DFT results

PBEsol gives Mn at the Ni position (site 4 of 5) in Co₂Pd₇Ni₅ (No. 156) (20% Mn-doped) a near-Fermi-level density of states (DOS, window half-width ≈ 0.4 eV) of 1.352 states/eV per atom, a DOS spin polarization near E_F of -49.77 %, a net spin magnetic moment per cell of 12.35 μ_B and a largest local magnetic moment (spin contribution) of 3.335 μ_B.